Computed values

AgScSiSe<sub>4</sub> (I-4) was studied in DFT-PBEsol, where its Debye temperature derived from elastic moduli equals 160.9 K. L12 TiIr3 (Pm-3m) (at 300 K) was studied in DFT-r2SCAN, where its upper cut-off frequency enclosing 50% of the integrated spectral thermal conductivity κ(ω) equals 85 1/cm and its upper cut-off frequency enclosing 90% of the integrated spectral thermal conductivity κ(ω) equals 152 1/cm. chalcopyrite CuTlTe<sub>2</sub> (biaxial ε<sub>∥</sub> = -1%, (001) plane) was studied in DFT-HSE06, where its cell volume per atom equals 31.2 A^3/atom. Within r²SCAN+U, Ba4Cu3O6(SeO3) (R3m) is found to have a cell volume per atom of 15.2 A^3/atom.